Simulation summary

PaY3Tl3S8 (space group R-3m); r²SCAN+rVV10; magnetic moment: 0.00 μB per formula unit
RhNiLa2O6 (space group P2_1/m); r²SCAN+U; total spin moment: 0.00 μB/formula unit
Cd2CuI5 (space group P2_1/m); r²SCAN+rVV10; total spin moment per formula unit: 0.00 μB
SbI3 (space group Cc); r²SCAN+rVV10; total magnetic moment per formula unit: 0.00 μB
KAuI4O12 (space group C2); r²SCAN; magnetic moment: 0.00 μB per formula unit
CoPdAg2In (space group P3m1); GGA-PBEsol (remark: another spin order may be lower); net moment: 1.90 μB/formula unit
PtVS2Se2 (space group P2/m); LDA (VWN) (remark: another spin order may be lower); magnetic moment: 1.16 μB/formula unit
Al2Ga2Ge4TeSe3 (space group P2/m); r²SCAN+rVV10; total magnetic moment: 0.00 μB/formula unit
In2SeS (space group P6_3mc); r²SCAN+rVV10; magnetic moment: 0.00 μB/formula unit
Eu2HBr4 (space group R-3m); r²SCAN; magnetic moment: 14.0 μB per formula unit
TiLaSi (space group P4/nmm); r²SCAN; net magnetic moment: 0.00 μB per formula unit
NiPtFe (space group I4mm); LDA (remark: another spin order may be lower); total magnetic moment per formula unit: 3.60 μB
Ca2Hf3N5 (space group R-3m); r²SCAN+rVV10; total spin moment: 0.00 μB/formula unit
Nb2Ta4Ba5CsO18 (space group Pmmm); r²SCAN; magnetic moment per formula unit: 0.00 μB
VNCl (space group Pmmn); r²SCAN+rVV10 (remark: the magnetic order is undecided); magnetic moment: 1.0 μB/formula unit
Cu3AuO2 (space group R-3m); r²SCAN+U; total magnetic moment per formula unit: 0.00 μB